First-principles data

r2SCAN+rVV10 gives K₂NaZn₂H₅C₄O₁₄ (#14) a mean electron effective mass of 0.69 electron masses.
r2SCAN+D3(BJ)-ATM gives RuBiSe (P21/c) a mean electron effective mass of 0.49 electron masses.
r2SCAN+U predicts that Na₄FeSbO₆ (#5) has a mean electron effective mass of 5.30 electron masses.
r2SCAN+rVV10 predicts that scandium(III) telluride (Sc₂Te₃) (#12) has a mean electron effective mass of 0.38 electron masses.
r2SCAN meta-GGA gives Ag₂HgGeS₄ (#121) a mean electron effective mass of 0.13 electron masses.
r2SCAN+rVV10 gives In₃I₂Cl (#139) a mean electron effective mass of 0.43 electron masses.
r2SCAN meta-GGA predicts that AgVCl₆ (#148) has a mean electron effective mass of 1.50 electron masses.
r2SCAN+rVV10 predicts that Bi3TeCl7 (P3m1) has a mean electron effective mass of 0.54 electron masses.
DFT (PBEsol) gives ordered InAl₀.₅Ga₀.₅Se₃ (#1) a mean electron effective mass of 0.13 electron masses.
r2SCAN+U+rVV10 predicts that KCuFeCl5 (C2/c) has a mean electron effective mass of 3.10 electron masses.
r2SCAN meta-GGA gives GaRhS₃ (#62) a mean electron effective mass of 1.10 electron masses.
OFR2 predicts that Zr4Rh4SbAs3 (P-43m) has a mean electron effective mass of 0.35 electron masses.
DFT (PBEsol) predicts that SrGa₄Se₇ (#15) has a mean electron effective mass of 0.18 electron masses.
r2SCAN+rVV10 predicts that CrPS4 (C2/m) has a mean electron effective mass of 1.60 electron masses.
mBJ gives ScInO₃ (#10) a mean electron effective mass of 0.83 electron masses.
HSE06+D3 gives C₆Cl₂N₄S₂ (#14) (P = 4 GPa) a mean electron effective mass of 1.33 electron masses.
r2SCAN meta-GGA predicts that potassium nitrite (KNO₂) (#14) has a mean electron effective mass of 7.30 electron masses.
HSE06 hybrid DFT gives CaAsP (Pna21) a mean electron effective mass of 0.78 electron masses.
r2SCAN+rVV10 gives GeAs₂Se₄ (#166) a mean electron effective mass of 0.17 electron masses.
r2SCAN+U gives Sr₂CrWO₆ (#14) a mean electron effective mass of 0.70 electron masses.
DFT (PBEsol) predicts that Ba₂OTe (#129) (-1% (001) biaxial strain) has a mean electron effective mass of 0.35 electron masses.
DFT-LDA predicts that K₂OsO₂Br₂Cl₂ (#69) (remark: doubtful) has a mean electron effective mass of 4.33 electron masses.
DFT (PBEsol) predicts that Al₅N₂PAs₂ (#8) (remark: doubtful) has a mean electron effective mass of 0.36 electron masses.
DFT (PBEsol) gives ordered In₀.₅Ga₀.₅VO₄ (#12) (remark: doubtful) a mean electron effective mass of 2.78 electron masses.
r2SCAN meta-GGA gives RbFeF₆ (#166) (remark: doubtful) a mean electron effective mass of 6.38 electron masses.
r2SCAN+rVV10 gives C₁₃H₈F₂N₄S (#15) a mean electron effective mass of 4.40 electron masses.
DFT (PBEsol) gives CsRbPdSe₂ (#12) a mean electron effective mass of 0.74 electron masses.
r2SCAN+rVV10 predicts that C₁₆H₁₆CuN₂O₁₀ (#2) has a mean electron effective mass of 15.00 electron masses.
DFT-LDA gives MgCdSnS₃ (#156) a mean electron effective mass of 0.25 electron masses.
TM gives BaCrO4 (I41/a) (-0.5% uniaxial strain along [100]) a mean electron effective mass of 3.45 electron masses.
r2SCAN+U+rVV10 predicts that Rb₂MnSnI₆ (#148) has a mean electron effective mass of 0.47 electron masses.
r2SCAN meta-GGA gives K₂PbAs₂O₇ (#155) a mean electron effective mass of 0.53 electron masses.